Calculated properties

At the an optimally tuned hybrid (PBE-based) level, ClGeHO [C2/m] shows a SR exact-exchange weight from optimal tuning of 36.4 % and a Wannier function spread (tuning orbital) of 1.61 Å².